DFT results

ZrCoNiCu [Pmmm], on the lattice of TiCoNiCu by PBEsol+SOC => magnetic moment per atom 0.00 μB/atom
CaDy16HfSe7S20 [Cm] by DFT (r2SCAN) (remark: 4f moments left out) => magnetic moment per atom 0.00 μB/atom
ReOF3 [P4_2/mnm] by r²SCAN+rVV10 => magnetic moment per atom 0.00 μB/atom
LaPt5 [P6/mmm] by DFT (r2SCAN) => magnetic moment per atom 0.00 μB/atom
Mn2FeSi [F-43m] by DFT (r2SCAN) => magnetic moment per atom 0.50 μB/atom
Mn4FePtNi4 [P4mm], (110) surface, 4.1 Å film by hybrid DFT (HSE06) => magnetic moment per atom 2.43 μB/atom
germanium(IV) selenide [Fdd2] by r²SCAN+rVV10 => magnetic moment per atom 0.00 μB/atom
Ba15LaAcSn15O48 [P1] by B3LYP => magnetic moment per atom 0.00 μB/atom
CeNiMg3Al [Cmcm] by optB88-vdW+SOC => magnetic moment per atom 0.12 μB/atom
BaAg4Cu3F12 [Im-3] by r²SCAN+U => magnetic moment per atom 0.15 μB/atom
3C-SiC [F-43m] by hybrid DFT (HSE06) => magnetic moment per atom 0.00 μB/atom
Cs8AlO4 [Ibam] by DFT (r2SCAN) => magnetic moment per atom 0.04 μB/atom
La2PdIrO6 [P2_1/m] by DFT (r2SCAN) => magnetic moment per atom 0.00 μB/atom
Ca3FeAlSi3O12 [Ia-3] by r²SCAN+U => magnetic moment per atom 0.00 μB/atom
Y2MnGe3 [Pmm2] by DFT (r2SCAN) => magnetic moment per atom 0.59 μB/atom
KMgRuCl6 [P312] by r²SCAN+rVV10 => magnetic moment per atom 0.00 μB/atom